First-principles data

Task: estimate the r2SCAN+rVV10 result for monoclinic YCsGeS4 in P21/m, monoclinic.
Answer: VB1–VB2 splitting 0.31 eV

Q: What does r2SCAN meta-GGA give for orthorhombic Ni3Mn2La (110) in Cmmm, orthorhombic (remark: on the LaMn side of (110), next to La, Mn and Ni)?
A: The kinetic barrier to dissociation of surface-bound N2 with the r2SCAN meta-GGA is 1.28 eV, the r2SCAN transition-state energy for N2 dissociation is -0.52 eV and the N2 dissociated-state energy with the fragments next to each other (r2SCAN meta-GGA) is -3.29 eV.

Task: estimate the vdW-DF result for a Co-on-Bi substitution in trirutile-type Bi2MgO6 (1 of 8 replaced).
Answer: net μ_spin per cell 2.074 μB and maximum spin magnetic moment on a single atom 1.065 μB

Task: estimate the MS-B86bl result for hexagonal Co3Ti4 in P63/m, hexagonal (remark: doubtful: it includes the strain energy of another functional's geometry).
Answer: ΔHf -0.3 eV atom⁻¹

Task: estimate the r2SCAN+D3(BJ)-ATM result for tetragonal V2SiO5 in I41/amd, tetragonal.
Answer: calculated widest band gap in the vicinity of the Fermi level 0.203 eV and calculated electronic gap between occupied and empty levels 0.203 eV

Task: estimate the r2SCAN meta-GGA result for monoclinic Nb2Nd4Na2K2O13 in C2/c, monoclinic.
Answer: G 44.8 GPa, Young's modulus E 115 GPa, Poisson's ratio ν 0.28, mass density 5.13 g cm⁻³, bulk modulus B 87.2 GPa and universal anisotropy 0.43

Task: estimate the DFT (PBEsol) result for monoclinic Ba2N2Te in C2/m, monoclinic.
Answer: density of electronic states g(E) within roughly 0.2 eV on either side of the Fermi level 0.465 states/eV per atom, isotropic shear modulus μ (Hill approximation) 21.22 GPa, polycrystalline Young's modulus (Hill) 54.35 GPa, Hill-averaged Poisson ratio 0.280, polycrystalline longitudinal sound velocity 3.607 km/s and vt (polycrystal) 1.992 km/s

Q: What does r2SCAN meta-GGA give for orthorhombic In2FeTi6 in Amm2, orthorhombic?
A: The mean Ti Bader volume is 13.7 Å³, the mean Fe Bader volume is 21.2 Å³ and the mean In Bader volume is 28.0 Å³.

Q: What does r2SCAN meta-GGA give for monoclinic Nb4TaTi in C2/m, monoclinic?
A: The bulk elastic modulus is 166 GPa.

Task: estimate the r2SCAN with HSE06 band edges result for Al on Be's site in Ag2BeSiS4 in I-4 (in the growth that favours it most).
Answer: defect formation energy at the valence band maximum (q = +1) -0.88 eV, defect formation energy at the valence band maximum (q = 0) 2.29 eV and defect formation energy at the valence band maximum (q = -1) 5.20 eV

Task: estimate the r2SCAN meta-GGA result for tetragonal PtPd9Mg2 in P4/mmm, tetragonal.
Answer: mean atomic volume 15 Å3/atom

Q: What does r2SCAN meta-GGA give for monoclinic Hf2ScSrN4 in C2/m, monoclinic?
A: The net magnetic moment μ is 0.0 μB/atom.